According to SCAN+rVV10, the (100) surface of Ca2PtO4 [Pbam] (5.7 Å film) (remark: doubtful: it includes the strain energy of another functional's geometry) has a specific surface energy of 2.2 J/m2. According to r²SCAN, a TaLuPb<sub>2</sub>O<sub>6</sub>(01-12) slab [#146] has a specific surface energy of 0.8 J/m2.